First-principles data

[r²SCAN+rVV10] Fm-3m LiCl(100) on F-43m AlP(100): work of separation per unit area = 0.427 J/m2, shortest nearest-neighbor distance across the interface = 2.24 Å, interfacial dipole shift = -1.36 eV
[r²SCAN+U shifted to the HSE06 gap] Ti₃O₅ in C2/m, monoclinic: computed onset energy in excess of the band gap Eg = 0.23 eV, direct absorption onset at α = 10 μm⁻¹ = 1.98 eV, limiting efficiency of a 0.5-micrometre-thick solar cell based on the direct absorption spectrum = 26.4 %